Computed values

[PBEsol] B1 scandium antimonide: ρ(300 K) = 15.2 μΩ·cm
[r²SCAN] Na3BN2 (space group Immm): magnetization M = 0.00 μB per atom